First-principles data

Compound  Space group  Method  Result
K₂Ni(PO₄)(OH)  P2₁/m  r2SCAN  unit cell volume (Z = 2) 268.8 Å³; volume per atom 13.44 Å³
CdIn₂SnO₆  P6̄m2  PBE  unit cell volume (10 atoms) 144.3 Å³; volume per atom 14.43 Å³
Cs₃Au₃Sb₂  Cmce  r2SCAN  unit-cell volume 1287 Å³; number of formula units Z 4
ordered CdS₀.₅Se₀.₅  P3m1  MACE-MPA-0 (machine-learned potential)  conventional cell volume 113.0 Å³; number of atoms in the cell 4
Li₄Cu₃AgS₄  I4̄2m  PET-OMAD-S (machine-learned potential)  cell volume V 352.7 Å³; number of formula units Z 2; volume per atom 14.70 Å³
Mg₂TaO₄  Pmma  r2SCAN  unit cell volume 315.8 Å³; number of formula units Z 4; volume per atom 11.28 Å³
GdIn₇Se₁₉S  P2₁  r2SCAN  cell volume (56 atoms) 1708 Å³
Ni₄GeSi₃  P2₁  PBEsol  unit cell volume 194.2 Å³; number of formula units Z 2; volume per atom 12.14 Å³
Fe₂IrPd  I4/mmm  r2SCAN  unit cell volume 109.0 Å³; number of formula units Z 2; volume per atom 13.63 Å³
CrPt₄AuZn₄  P4mm  PBE  volume of the conventional unit cell 149.0 Å³; number of atoms in the cell 10
Ba₂CuO₃  Immm  r2SCAN  volume of the unit cell (12 atoms) 204.2 Å³; volume per atom 17.02 Å³
Y₃Co₃Sb₄  Fdd2  r2SCAN  unit cell volume (80 atoms) 1765 Å³